Computed values

compound  space group  functional  remark  formation energy from the elements [eV/atom]  expt.
PbB₄O₇ (lead tetraborate)  Pmn2₁, orthorhombic  DFT-r2SCAN  -  -2.42  formation enthalpy -2858 kJ/mol (298 K)
C₁₈H₁₀Cl₂O₂Se₂  P-1, triclinic  DFT (LDA)  doubtful: it includes the strain energy of another functional's geometry  -0.09  -
Cu₂GeS₃ (copper germanium sulfide)  P31m, trigonal  DFT-PBEsol  -  -0.28  Cu2GeS3 (Cc): formation enthalpy -213.7 kJ/mol (298 K, EMF)
NiCoZrHf  Amm2, orthorhombic  r²SCAN-L  -  -0.41  -